Simulation summary

RhNi$_2$Sr (Pmmn) | r2SCAN | net magnetization: 0.00 μ_B/atom
Pt$_2$AgS$_4$ (Fd-3m) | r2SCAN | density of electronic states at ε$_F$: 0.63 per eV per atom